{"formula": "TiWS3Se", "sg": "No. 156", "case": "under biaxial strain of +1.5% in the (0001) plane, other dimensions fixed", "xc": "PBE+D3(BJ)", "average nearest-neighbor distance [angstrom]": 2.448, "distance from titanium to the closest atom in its first coordination shell [angstrom]": 2.426, "longest Ti–neighbour distance in the first coordination sphere [angstrom]": 2.432}
{"formula": "ScP", "sg": "No. 225", "case": "lattice parameters set to ScAs values", "xc": "DFT (PBEsol)", "average nearest-neighbor distance [angstrom]": 2.705, "⟨d⟩ from the P site to its 6 NNs [angstrom]": 2.705}
{"formula": "rock-salt CaS", "case": "under biaxial strain of +1.6% in the (111) plane, other dimensions fixed", "xc": "DFT (PBEsol)", "average nearest-neighbor distance [angstrom]": 2.846, "distance from sulfur to the closest atom in its first coordination shell [angstrom]": 2.846, "longest S–neighbour distance in the first coordination sphere [angstrom]": 2.846}
{"formula": "(001) rock-salt InN surface", "case": "thickness t = 9.3 Å", "xc": "DFT (PBEsol)", "average nearest-neighbor distance [angstrom]": 2.302, "vertical distance between the film's topmost and bottommost nuclei [angstrom]": 6.939, "shortest interatomic distance [angstrom]": 2.299}
{"formula": "Ga2AlN3", "sg": "I-4m2", "case": "on the lattice of In2AlN3", "xc": "DFT (PBEsol)", "average nearest-neighbor distance [angstrom]": 2.055, "⟨d⟩ from the Ga site to its 4 NNs [angstrom]": 2.085}
{"formula": "NiSi3P4", "sg": "No. 121", "case": "under biaxial strain of +2% in the (001) plane, other dimensions fixed", "xc": "DFT (PBEsol)", "average nearest-neighbor distance [angstrom]": 2.218, "distance from phosphorus to the closest atom in its first coordination shell [angstrom]": 2.167, "longest P–neighbour distance in the first coordination sphere [angstrom]": 2.312}
{"formula": "tetragonal Pt2Si", "case": "under biaxial strain of +1% in the (001) plane, other dimensions fixed", "xc": "DFT (PBEsol)", "average nearest-neighbor distance [angstrom]": 2.479, "distance from silicon to the closest atom in its first coordination shell [angstrom]": 2.479, "longest Si–neighbour distance in the first coordination sphere [angstrom]": 2.479}
{"formula": "AlGa5Te3Se3", "case": "sheet", "xc": "DFT (PBE)", "average nearest-neighbor distance [angstrom]": 2.536, "thickness between the outermost atoms [angstrom]": 4.924, "unit-cell parameter a [angstrom]": 6.890, "avg. distance from Al to its 4 NNs [angstrom]": 2.605, "avg. distance from Ga to its 4 NNs [angstrom]": 2.567}
{"formula": "RuIrAgMo", "sg": "P3m1", "case": "on the lattice of RuIrAgCu", "xc": "DFT (PBEsol)", "average nearest-neighbor distance [angstrom]": 2.628, "⟨d⟩ from the Mo site to its 12 NNs [angstrom]": 2.704}
{"formula": "Ge3SSeTe", "sg": "Cm", "case": "(010) surface, 4.0 Å film", "xc": "DFT (PBE)", "average nearest-neighbor distance [angstrom]": 2.537, "vertical distance between the film's topmost and bottommost nuclei [angstrom]": 2.777, "shortest interatomic distance [angstrom]": 2.417}
{"formula": "ScSe", "sg": "No. 225", "case": "lattice parameters set to YSe values", "xc": "DFT (PBEsol)", "average nearest-neighbor distance [angstrom]": 2.845, "⟨d⟩ from the Sc site to its 6 NNs [angstrom]": 2.845}
{"formula": "(100) Sr2RuNbO6 surface", "sg": "No. 87", "case": "thickness t = 11.1 Å", "xc": "DFT (PBEsol)", "average nearest-neighbor distance [angstrom]": 2.049, "vertical distance between the film's topmost and bottommost nuclei [angstrom]": 10.55, "shortest interatomic distance [angstrom]": 1.844}
{"formula": "rock-salt TaC", "sg": "No. 225", "case": "under biaxial strain of +1% in the (001) plane, other dimensions fixed", "xc": "DFT (PBEsol)", "average nearest-neighbor distance [angstrom]": 2.220, "distance from tantalum to the closest atom in its first coordination shell [angstrom]": 2.220, "longest Ta–neighbour distance in the first coordination sphere [angstrom]": 2.242}
{"formula": "CdP2", "sg": "No. 98", "case": "lattice parameters set to CdAs2 values", "xc": "DFT (PBEsol)", "average nearest-neighbor distance [angstrom]": 2.396, "⟨d⟩ from the P site to its 4 NNs [angstrom]": 2.477}
{"formula": "IrCuAl2", "sg": "No. 187", "case": "lattice parameters set to AgCuAl2 values", "xc": "DFT (PBEsol)", "average nearest-neighbor distance [angstrom]": 2.645, "⟨d⟩ from the Ir site to its 12 NNs [angstrom]": 2.736}
{"formula": "(010) FeNiSi2 surface", "sg": "No. 31", "case": "thickness t = 10.6 Å", "xc": "DFT (PBEsol)", "remark": "doubtful", "average nearest-neighbor distance [angstrom]": 2.275, "vertical distance between the film's topmost and bottommost nuclei [angstrom]": 9.824, "shortest interatomic distance [angstrom]": 2.258}
{"formula": "GaSc3O6", "sg": "No. 146", "case": "under biaxial strain of +1% in the (0001) plane, other dimensions fixed", "xc": "r2SCAN meta-GGA", "average nearest-neighbor distance [angstrom]": 2.031, "distance from gallium to the closest atom in its first coordination shell [angstrom]": 1.976, "longest Ga–neighbour distance in the first coordination sphere [angstrom]": 2.114}
{"formula": "(11-20) NbSbF surface", "sg": "No. 160", "case": "thickness t = 6.1 Å", "xc": "DFT (PBEsol)", "average nearest-neighbor distance [angstrom]": 2.296, "vertical distance between the film's topmost and bottommost nuclei [angstrom]": 5.074, "shortest interatomic distance [angstrom]": 2.055}
{"formula": "ordered Mg0.5Zn0.5O", "sg": "No. 160", "case": "under biaxial strain of +1.5% in the (0001) plane, other dimensions fixed", "xc": "DFT (PBEsol)", "average nearest-neighbor distance [angstrom]": 1.985, "distance from zinc to the closest atom in its first coordination shell [angstrom]": 1.981, "longest Zn–neighbour distance in the first coordination sphere [angstrom]": 2.004}
{"formula": "(111) Mg3P2 surface", "sg": "No. 224", "case": "thickness t = 3.5 Å", "xc": "r2SCAN meta-GGA", "average nearest-neighbor distance [angstrom]": 2.417, "vertical distance between the film's topmost and bottommost nuclei [angstrom]": 1.037, "shortest interatomic distance [angstrom]": 2.379}
{"formula": "Fe3Al", "sg": "Fm-3m", "case": "(110) surface, 8.0 Å film", "xc": "DFT (PBEsol)", "average nearest-neighbor distance [angstrom]": 2.411, "vertical distance between the film's topmost and bottommost nuclei [angstrom]": 6.474, "shortest interatomic distance [angstrom]": 2.358}
{"formula": "(100) ordered Ga0.5Al0.5As surface", "sg": "No. 5", "case": "thickness t = 8.1 Å", "xc": "DFT (PBE)", "average nearest-neighbor distance [angstrom]": 2.467, "vertical distance between the film's topmost and bottommost nuclei [angstrom]": 6.623, "shortest interatomic distance [angstrom]": 2.448}
{"formula": "Ti2TaNbC4", "sg": "P4/mmm", "case": "on the lattice of Hf2TaNbC4", "xc": "DFT (PBEsol)", "average nearest-neighbor distance [angstrom]": 2.242, "⟨d⟩ from the Ti site to its 6 NNs [angstrom]": 2.260}
{"formula": "Rb2Te", "sg": "No. 225", "case": "lattice parameters set to Rb2Se values", "xc": "DFT (PBEsol)", "average nearest-neighbor distance [angstrom]": 3.445, "⟨d⟩ from the Te site to its 8 NNs [angstrom]": 3.445}
{"formula": "(11-20) ordered Ta0.5Nb0.5N surface", "sg": "No. 187", "case": "thickness t = 4.4 Å", "xc": "DFT-LDA", "average nearest-neighbor distance [angstrom]": 2.084, "vertical distance between the film's topmost and bottommost nuclei [angstrom]": 2.759, "shortest interatomic distance [angstrom]": 2.031}
{"formula": "AlB2-type VB2", "sg": "P6/mmm", "case": "+4.5% shear strain between [0001] and [11-20]", "xc": "DFT (PBEsol)", "average nearest-neighbor distance [angstrom]": 1.892, "distance from vanadium to the closest atom in its first coordination shell [angstrom]": 2.235, "longest V–neighbour distance in the first coordination sphere [angstrom]": 2.323}
{"formula": "NiTiF6", "sg": "Fm-3m", "case": "on the lattice of NiZrF6", "xc": "DFT (PBE)", "average nearest-neighbor distance [angstrom]": 1.948, "⟨d⟩ from the Ti site to its 6 NNs [angstrom]": 1.925}
{"formula": "Ga3Pt", "sg": "No. 223", "case": "lattice parameters set to Ti3Pt values", "xc": "DFT (PBEsol)", "average nearest-neighbor distance [angstrom]": 2.563, "⟨d⟩ from the Ga site to its 14 NNs [angstrom]": 2.893}
{"formula": "Ni2GeSi", "sg": "P21", "case": "(100) surface, 9.2 Å film", "xc": "DFT (PBEsol)", "average nearest-neighbor distance [angstrom]": 2.332, "vertical distance between the film's topmost and bottommost nuclei [angstrom]": 8.054, "shortest interatomic distance [angstrom]": 2.246}
{"formula": "ordered Mg0.5Zn0.5Se", "sg": "No. 166", "case": "[11-20], [0001] shear strain component = +3.38%", "xc": "r2SCAN meta-GGA", "average nearest-neighbor distance [angstrom]": 2.624, "distance from selenium to the closest atom in its first coordination shell [angstrom]": 2.594, "longest Se–neighbour distance in the first coordination sphere [angstrom]": 2.740}
{"formula": "ZrAg2Zn", "sg": "No. 225", "case": "lattice parameters set to ZrCu2Zn values", "xc": "DFT (PBEsol)", "average nearest-neighbor distance [angstrom]": 2.654, "⟨d⟩ from the Ag site to its 8 NNs [angstrom]": 2.654}
{"formula": "(11-20) Ge3C surface", "sg": "No. 156", "case": "thickness t = 5.4 Å", "xc": "DFT (PBEsol)", "average nearest-neighbor distance [angstrom]": 2.092, "vertical distance between the film's topmost and bottommost nuclei [angstrom]": 4.739, "shortest interatomic distance [angstrom]": 1.896}